Calculated properties

With DFT (PBE), we obtain for TaWMoP3 (P3m1, no. 156) a volume of the unit cell of 90.09 Å³, a number of formula units Z of 1 and a volume per atom of 15.02 Å³.